formula	symmetry	theory	formation enthalpy [eV/atom]
monoclinic MgP₄	#14	PET-OMat-S (machine-learned potential)	-0.33
monoclinic Na₄SSe₄W	#4	r²SCAN	-0.95